| crystal | space group | theory | energy of formation [eV per atom] |
|---|---|---|---|
| Mo6SnGa | P4/mmm, no. 123 | GGA-PBEsol | 0.2 |
| Fr8Au5S | I-4, no. 82 | r²SCAN | -0.5 |